DFT results

HfSnS3Te (P3m1)
functional: r²SCAN+rVV10
volume of the conventional unit cell: 150.4 Å³
number of formula units Z: 1

Ba2Sr2Pd (P4/mmm)
functional: DFT (PBEsol)
unit cell volume: 228.8 Å³
number of atoms in the cell: 5
volume per atom: 45.75 Å³

WSnO4 (P213)
functional: PET-OMat-S (machine-learned potential)
cell volume V: 444.3 Å³
number of atoms in the cell: 24
volume per atom: 18.51 Å³

Sc2Pd6B (Fm-3m)
functional: r2SCAN meta-GGA
unit cell volume: 539.0 Å³
number of atoms in the cell: 36